tetragonal Pt4Sn intermetallic (P4/m) by r2SCAN => mean surface energy of the equilibrium morphology 1.44 J/m^2, equilibrium crystal shape (ECS) flatness 1, elongation of the crystal's equilibrium form 1, Wadell sphericity of the Wulff polyhedron 0.93, energy of formation of a 5 nm nanocrystal -0.095 eV per atom
monoclinic calcium mercury oxide (CaHg2O2) (C2/m) by r2SCAN => mean surface energy of the equilibrium morphology 0.49 J/m^2, Wulff area fraction of the main facet family 30 %, equilibrium crystal shape (ECS) flatness 1.07, elongation of the crystal's equilibrium form 3.14, Wadell sphericity of the Wulff polyhedron 0.75, energy of formation of a 5 nm nanocrystal -1.417 eV per atom
rhombohedral lithium titanium boride (Li3Ti6B14) (R-3m) by r2SCAN => mean surface energy of the equilibrium morphology 0.89 J/m^2, Wulff area fraction of the main facet family 81 %, equilibrium crystal shape (ECS) flatness 8.83, elongation of the crystal's equilibrium form 1
Hf2RuOs (Fm-3m) by r2SCAN => mean surface energy of the equilibrium morphology 2.80 J/m^2, Wulff area fraction of the main facet family 51 %, equilibrium crystal shape (ECS) flatness 1, elongation of the crystal's equilibrium form 1, Wadell sphericity of the Wulff polyhedron 0.96, energy of formation of a 5 nm nanocrystal -0.455 eV per atom
tetragonal titanium tantalum telluride (Ti4TaTe4) (I4/m), face: (0 0 1) by r2SCAN => mean surface energy of the equilibrium morphology 0.40 J/m^2, Wulff area fraction of the main facet family 85 %, equilibrium crystal shape (ECS) flatness 1, elongation of the crystal's equilibrium form 3.8, Wadell sphericity of the Wulff polyhedron 0.72, energy of formation of a 5 nm nanocrystal -0.651 eV per atom
diamond-cubic Ge (Fd-3m) by r2SCAN+rVV10 => mean surface energy of the equilibrium morphology 1.277 J/m^2, equilibrium crystal shape (ECS) flatness 1, elongation of the crystal's equilibrium form 1, Wadell sphericity of the Wulff polyhedron 0.98, energy of formation of a 5 nm nanocrystal 0.220 eV per atom; vs experiment: surface energy 1.06 J/m² ({111} implied)
trigonal Cs2Ge2Si2O9 (P-3) by r2SCAN => mean surface energy of the equilibrium morphology 0.29 J/m^2, Wulff area fraction of the main facet family 76 %, equilibrium crystal shape (ECS) flatness 5.58, elongation of the crystal's equilibrium form 1, Wadell sphericity of the Wulff polyhedron 0.58, energy of formation of a 5 nm nanocrystal -2.252 eV per atom
TaAs2 (C2/m) by r2SCAN => mean surface energy of the equilibrium morphology 1.35 J/m^2, Wulff area fraction of the main facet family 19 %, equilibrium crystal shape (ECS) flatness 1.21, elongation of the crystal's equilibrium form 1.05, Wadell sphericity of the Wulff polyhedron 0.93, energy of formation of a 5 nm nanocrystal -0.341 eV per atom
tetragonal Fe2TcIn intermetallic (I4/mmm) by r2SCAN => mean surface energy of the equilibrium morphology 1.42 J/m^2, Wulff area fraction of the main facet family 47 %, equilibrium crystal shape (ECS) flatness 1.79, elongation of the crystal's equilibrium form 1, Wadell sphericity of the Wulff polyhedron 0.85, energy of formation of a 5 nm nanocrystal 0.218 eV per atom
hexagonal NaCu5 intermetallic (P6/mmm) by r2SCAN => mean surface energy of the equilibrium morphology 1.26 J/m^2, Wulff area fraction of the main facet family 29 %, equilibrium crystal shape (ECS) flatness 1, elongation of the crystal's equilibrium form 1.19, Wadell sphericity of the Wulff polyhedron 0.96, energy of formation of a 5 nm nanocrystal 0.232 eV per atom